Computed values

According to r2SCAN, Lu₃Fe₇Co₂ (R3̄m) has a total magnetic moment of 18.39 μB per formula unit.
At the r2SCAN level, LiLu2Te4 (R-3m) shows a magnetic moment of 0.00 μB/formula unit.
According to r2SCAN, Li₅TaSi₂O₉ (P4mm) has a total magnetic moment per formula unit of 0.00 μB.
At the PBE level, TiTaVB₆ (P6mm) shows a net moment of 0.00 μB/formula unit.
According to r2SCAN+rVV10, MnNb₂TeS₃ (Pc) has a magnetic moment of 0.00 μB/formula unit.
According to r2SCAN, SrZn₁₂ (Ima2) has a magnetic moment of 0.00 μB/formula unit.
According to r2SCAN, Ba2CdReO6 (Fm-3m) has a total magnetic moment of 1.0 μB/formula unit.
At the HSE06 level, Ca6La6Ga18GeO6S35 (P1) shows a total spin moment of 0.00 μB per formula unit.